At the r²SCAN level, V3Mn2Ni (#123) shows a ΔE_hull of 88 meV per atom, a crystal binding energy relative to isolated atoms of 4.32 eV per atom, a D(EF) of 0.88 per eV per atom, an unenhanced Sommerfeld coefficient γ of 12.42 mJ/(mol K²) and a mass per unit volume of 6.95 g cm⁻³.

According to r²SCAN, NiPdAs6 (#12) has a ΔE_hull of 39 meV per atom, a crystal binding energy relative to isolated atoms of 3.44 eV per atom, a D(EF) of 0.54 per eV per atom, an unenhanced Sommerfeld coefficient γ of 10.24 mJ/(mol K²) and a mass per unit volume of 6.61 g cm⁻³.

At the r²SCAN level, Ti3TaNi2 (#123) shows a ΔE_hull of 60 meV per atom, a crystal binding energy relative to isolated atoms of 5.43 eV per atom, a D(EF) of 1.09 per eV per atom, an unenhanced Sommerfeld coefficient γ of 15.36 mJ/(mol K²), a mass per unit volume of 8.27 g cm⁻³ and a formation energy per atom including spin-orbit coupling of -0.219 eV per atom.

At the r²SCAN level, Sc2CrFeSi2C (Cm) shows a ΔE_hull of 17 meV per atom, a crystal binding energy relative to isolated atoms of 5.29 eV per atom, a D(EF) of 0.42 per eV per atom, an unenhanced Sommerfeld coefficient γ of 7.00 mJ/(mol K²) and a mass per unit volume of 4.45 g cm⁻³.

According to r²SCAN, Ca8Au2Al (C2/m) has a ΔE_hull of 62 meV per atom, a crystal binding energy relative to isolated atoms of 2.83 eV per atom, a D(EF) of 0.58 per eV per atom, an unenhanced Sommerfeld coefficient γ of 15.1 mJ/(mol K²), a mass per unit volume of 3.50 g cm⁻³ and a formation energy per atom including spin-orbit coupling of -0.375 eV per atom.

According to r2SCAN+rVV10, K2ReS4 (#11) has a ΔE_hull of 43 meV per atom, a crystal binding energy relative to isolated atoms of 4.08 eV per atom, a D(EF) of 0.41 per eV per atom, an unenhanced Sommerfeld coefficient γ of 6.72 mJ/(mol K²), a mass per unit volume of 3.46 g cm⁻³ and a formation energy per atom including spin-orbit coupling of -0.903 eV per atom.

At the r²SCAN level, Pt2Cu2Zn7 (#44) shows a ΔE_hull of 46 meV per atom, a crystal binding energy relative to isolated atoms of 2.98 eV per atom, a D(EF) of 0.27 per eV per atom, an unenhanced Sommerfeld coefficient γ of 6.9 mJ/(mol K²), a mass per unit volume of 10.46 g cm⁻³ and a formation energy per atom including spin-orbit coupling of -0.286 eV per atom.

According to r²SCAN, ZrCr2 (#141) has a ΔE_hull of 119 meV per atom, a crystal binding energy relative to isolated atoms of 4.10 eV per atom, a D(EF) of 0.76 per eV per atom, an unenhanced Sommerfeld coefficient γ of 5.37 mJ/(mol K²) and a mass per unit volume of 6.47 g cm⁻³. When ZrCr2 (phase not stated) is measured, the density is 6.8 g/cm³.

At the r²SCAN level, Ba2Zn3GaAl4 (#115) shows a ΔE_hull of 34 meV per atom, a crystal binding energy relative to isolated atoms of 2.87 eV per atom, a D(EF) of 0.34 per eV per atom, an unenhanced Sommerfeld coefficient γ of 8.1 mJ/(mol K²) and a mass per unit volume of 4.80 g cm⁻³.

At the r²SCAN level, Mo2FePt (#47) shows a ΔE_hull of 140 meV per atom, a crystal binding energy relative to isolated atoms of 5.45 eV per atom, a D(EF) of 0.73 per eV per atom, an unenhanced Sommerfeld coefficient γ of 6.84 mJ/(mol K²), a mass per unit volume of 12.74 g cm⁻³ and a formation energy per atom including spin-orbit coupling of -0.046 eV per atom.

At the r2SCAN+rVV10 level, KMgPu2Cl8 (#10) shows a ΔE_hull of 91 meV per atom, a crystal binding energy relative to isolated atoms of 4.05 eV per atom, a D(EF) of 0.44 per eV per atom, an unenhanced Sommerfeld coefficient γ of 12.4 mJ/(mol K²), a mass per unit volume of 4.06 g cm⁻³ and a formation energy per atom including spin-orbit coupling of -2.286 eV per atom.

According to r²SCAN, MgNiRh2N (#123) has a ΔE_hull of 99 meV per atom, a crystal binding energy relative to isolated atoms of 4.62 eV per atom, a D(EF) of 0.61 per eV per atom, an unenhanced Sommerfeld coefficient γ of 7.15 mJ/(mol K²) and a mass per unit volume of 8.15 g cm⁻³.

According to r²SCAN, BaCu2Sb2 (C2/m) has a ΔE_hull of 0.0 meV per atom, a crystal binding energy relative to isolated atoms of 3.53 eV per atom, a D(EF) of 0.25 per eV per atom, an unenhanced Sommerfeld coefficient γ of 2.90 mJ/(mol K²), a mass per unit volume of 7.02 g cm⁻³ and a formation energy per atom including spin-orbit coupling of -0.548 eV per atom.

According to r2SCAN+U, Mn5SnO8 (I-4m2) has a ΔE_hull of 98 meV per atom, a D(EF) of 0.29 per eV per atom, an unenhanced Sommerfeld coefficient γ of 9.7 mJ/(mol K²), a mass per unit volume of 5.21 g cm⁻³ and a formation energy per atom including spin-orbit coupling of -1.925 eV per atom.

According to r²SCAN, Ni8Ge2Si (#12) has a ΔE_hull of 76 meV per atom, a crystal binding energy relative to isolated atoms of 4.76 eV per atom, a D(EF) of 0.66 per eV per atom, an unenhanced Sommerfeld coefficient γ of 17.1 mJ/(mol K²) and a mass per unit volume of 8.69 g cm⁻³.

According to r²SCAN, Ti6RhSn2 (P-62m) has a ΔE_hull of 65 meV per atom, a crystal binding energy relative to isolated atoms of 4.86 eV per atom, a D(EF) of 0.84 per eV per atom, an unenhanced Sommerfeld coefficient γ of 17.73 mJ/(mol K²), a mass per unit volume of 6.47 g cm⁻³ and a formation energy per atom including spin-orbit coupling of -0.413 eV per atom.

According to r²SCAN, purple gold (AuAl2) has a ΔE_hull of 0.0 meV per atom, a crystal binding energy relative to isolated atoms of 4.02 eV per atom, a D(EF) of 0.29 per eV per atom, an unenhanced Sommerfeld coefficient γ of 2.07 mJ/(mol K²), a mass per unit volume of 7.68 g cm⁻³ and a formation energy per atom including spin-orbit coupling of -0.531 eV per atom. In experiments on it, the Sommerfeld coefficient is 3.03 mJ/(mol K²) (CaF2 type, low-temperature calorimetry), the density is 7.5 g/cm³ (C1) and the formation enthalpy is -30.2 kcal/mol (298 K).

At the r²SCAN level, Fe4RuRh15 (P4/mmm) shows a ΔE_hull of 19 meV per atom, a crystal binding energy relative to isolated atoms of 5.41 eV per atom, a D(EF) of 0.85 per eV per atom, an unenhanced Sommerfeld coefficient γ of 40.0 mJ/(mol K²) and a mass per unit volume of 11.48 g cm⁻³.

At the r²SCAN level, CsTaNiS3 (#11) shows a ΔE_hull of 15 meV per atom, a crystal binding energy relative to isolated atoms of 4.86 eV per atom, a D(EF) of 0.08 per eV per atom, an unenhanced Sommerfeld coefficient γ of 1.14 mJ/(mol K²), a mass per unit volume of 5.73 g cm⁻³ and a formation energy per atom including spin-orbit coupling of -1.169 eV per atom.

At the r²SCAN level, Pd4Pt5Ga4 (#87) shows a ΔE_hull of 30 meV per atom, a crystal binding energy relative to isolated atoms of 4.88 eV per atom, a D(EF) of 0.38 per eV per atom, an unenhanced Sommerfeld coefficient γ of 11.6 mJ/(mol K²), a mass per unit volume of 14.46 g cm⁻³ and a formation energy per atom including spin-orbit coupling of -0.539 eV per atom.

According to r²SCAN, SrNi5Sb2 (#71) has a ΔE_hull of 175 meV per atom, a crystal binding energy relative to isolated atoms of 3.95 eV per atom, a D(EF) of 0.88 per eV per atom, an unenhanced Sommerfeld coefficient γ of 16.56 mJ/(mol K²), a mass per unit volume of 7.78 g cm⁻³ and a formation energy per atom including spin-orbit coupling of -0.182 eV per atom.

According to r²SCAN, CrFeGe (#164) has a ΔE_hull of 62 meV per atom, a crystal binding energy relative to isolated atoms of 3.99 eV per atom, a D(EF) of 0.53 per eV per atom, an unenhanced Sommerfeld coefficient γ of 3.75 mJ/(mol K²) and a mass per unit volume of 7.79 g cm⁻³.

According to r2SCAN+rVV10, Zr2CI2 (P-3m1) has a ΔE_hull of 0.0 meV per atom, a crystal binding energy relative to isolated atoms of 5.59 eV per atom, a D(EF) of 0.15 per eV per atom, an unenhanced Sommerfeld coefficient γ of 1.75 mJ/(mol K²), a mass per unit volume of 6.49 g cm⁻³ and a formation energy per atom including spin-orbit coupling of -1.061 eV per atom.

At the r²SCAN level, ScRhCuGa (#216) shows a ΔE_hull of 107 meV per atom, a crystal binding energy relative to isolated atoms of 4.67 eV per atom, a D(EF) of 0.53 per eV per atom, an unenhanced Sommerfeld coefficient γ of 5.00 mJ/(mol K²) and a mass per unit volume of 7.88 g cm⁻³.